First-principles data

- TaAsO4 (C2/m): r2SCAN+rVV10 As–O nearest-neighbor distance 1.72 Å, Ta–O nearest-neighbor distance 1.93 Å
- Pd-Pt-Au compound Pd6PtAu (P4/mmm): r2SCAN dNN(Pd–Pd) 2.76 Å, Pd–Pt nearest-neighbor distance 2.76 Å, Pd–Au nearest-neighbor distance 2.79 Å
- Cu-Zn compound Cu2Zn3 (P-3m1): r2SCAN Cu–Zn nearest-neighbor distance 2.44 Å
- VCrCo6 (P-6m2): r2SCAN dNN(Co–Co) 2.43 Å, Cr–Co nearest-neighbor distance 2.50 Å, V–Co nearest-neighbor distance 2.50 Å
- AgAlSiS4 (I-4): r2SCAN Si–S nearest-neighbor distance 2.13 Å, Al–S nearest-neighbor distance 2.27 Å, Ag–S nearest-neighbor distance 2.55 Å
- lanthanum zinc nitride La2ZnN2 (I4/mmm): r2SCAN Zn–N nearest-neighbor distance 1.99 Å, La–N nearest-neighbor distance 2.43 Å
- magnesium iron rhodium boride Mg2FeRh5B2 (P4/mbm): r2SCAN Rh–B nearest-neighbor distance 2.14 Å, Fe–Rh nearest-neighbor distance 2.56 Å, Mg–B nearest-neighbor distance 2.61 Å
- titanium niobium sulfide TiNbS4 (C2/m): r2SCAN+rVV10 Ti–S nearest-neighbor distance 2.43 Å, Nb–S nearest-neighbor distance 2.46 Å
- potassium sodium cerium oxide K2Na2CeO4 (C2/m): r2SCAN Ce–O nearest-neighbor distance 2.21 Å, Na–O nearest-neighbor distance 2.28 Å, K–O nearest-neighbor distance 2.66 Å
- calcium rhenium oxide CaReO3 (Imm2): r2SCAN Re–O nearest-neighbor distance 1.80 Å, Ca–O nearest-neighbor distance 2.38 Å
- GaZr5S8 (C2/m): r2SCAN Zr–S nearest-neighbor distance 2.55 Å, Ga–S nearest-neighbor distance 3.49 Å
- calcium nickel copper phosphide Ca2NiCuP2 (P-6m2): r2SCAN Cu–P nearest-neighbor distance 2.25 Å, Ni–P nearest-neighbor distance 2.25 Å, Ca–Ni nearest-neighbor distance 3.01 Å
- Sc-Nb-Rh compound Sc3NbRh4 (P4/mmm): r2SCAN Sc–Rh nearest-neighbor distance 2.76 Å, Nb–Rh nearest-neighbor distance 2.78 Å
- Y-Au-In compound YAu11In (C2/m): r2SCAN dNN(Au–Au) 2.74 Å, Au–In nearest-neighbor distance 2.78 Å, Y–Au nearest-neighbor distance 3.23 Å
- silver copper cadmium bromide Ag2CuCdBr6 (P1): r2SCAN+rVV10 Cu–Br nearest-neighbor distance 2.45 Å, Cd–Br nearest-neighbor distance 2.65 Å, Ag–Br nearest-neighbor distance 2.68 Å
- barium lead americium oxide Ba2PbAmO6 (P-1): r2SCAN Pb–O nearest-neighbor distance 2.15 Å, Am–O nearest-neighbor distance 2.17 Å, Ba–O nearest-neighbor distance 2.78 Å
- Ti2NbCo (P4/mmm): r2SCAN Ti–Co nearest-neighbor distance 2.58 Å, Ti–Nb nearest-neighbor distance 2.91 Å
- Ti-Pd-Al compound TiPd9Al2 (P4/mmm): r2SCAN Pd–Al nearest-neighbor distance 2.70 Å, dNN(Pd–Pd) 2.74 Å, Ti–Pd nearest-neighbor distance 2.74 Å
- niobium cobalt boride Nb2Co21B6 (Fm-3m): r2SCAN Co–B nearest-neighbor distance 2.07 Å, dNN(Co–Co) 2.33 Å, Nb–Co nearest-neighbor distance 2.42 Å
- Y-Mg-Cu compound Y3MgCu3 (Cmcm): r2SCAN dNN(Cu–Cu) 2.46 Å, Mg–Cu nearest-neighbor distance 2.78 Å, Y–Cu nearest-neighbor distance 2.90 Å
- Cs3LiFeO4 (Cc): r2SCAN+U Fe–O nearest-neighbor distance 1.80 Å, Li–O nearest-neighbor distance 1.96 Å, Cs–O nearest-neighbor distance 2.83 Å
- potassium thallium protactinium fluoride KTl2PaF8 (I-4m2): r2SCAN Pa–F nearest-neighbor distance 2.22 Å, K–F nearest-neighbor distance 2.76 Å, Tl–F nearest-neighbor distance 2.79 Å
- cerium gold silicide CeAu2Si2 (I4/mmm): r2SCAN dNN(Si–Si) 2.33 Å, Au–Si nearest-neighbor distance 2.57 Å, Ce–Si nearest-neighbor distance 3.28 Å
- Li2PaTe3 (C2/m): r2SCAN+rVV10 Li–Te nearest-neighbor distance 2.99 Å, Pa–Te nearest-neighbor distance 3.08 Å
- gadolinium rhodium oxide GdRhO3 (Pnma): r2SCAN Rh–O nearest-neighbor distance 2.04 Å, Gd–O nearest-neighbor distance 2.25 Å
- Sc-Ir-Zn compound ScIrZn4 (F-43m): r2SCAN dNN(Zn–Zn) 2.46 Å, Ir–Zn nearest-neighbor distance 2.89 Å, Sc–Zn nearest-neighbor distance 2.90 Å
- Au4SnGe (P-1): r2SCAN Au–Ge nearest-neighbor distance 2.62 Å, Au–Sn nearest-neighbor distance 2.81 Å
- actinium technetium oxide Ac2TcO6 (P2_1/c): r2SCAN Tc–O nearest-neighbor distance 1.88 Å, Ac–O nearest-neighbor distance 2.49 Å
- barium rhodium silver oxide Ba5RhAg2O (Cmc2_1): r2SCAN Ba–O nearest-neighbor distance 2.38 Å, Ba–Rh nearest-neighbor distance 2.80 Å, Ba–Ag nearest-neighbor distance 3.46 Å
- Sr-La-Zn compound SrLa3Zn2 (P4/mmm): r2SCAN La–Zn nearest-neighbor distance 3.20 Å, dNN(Sr–Sr) 3.84 Å
- lithium thallium zinc selenide LiTlZnSe2 (C2/m): r2SCAN Zn–Se nearest-neighbor distance 2.47 Å, Li–Se nearest-neighbor distance 2.52 Å, Tl–Se nearest-neighbor distance 3.19 Å
- Ti3Si (I4/mmm): r2SCAN Ti–Si nearest-neighbor distance 2.72 Å, dNN(Ti–Ti) 2.72 Å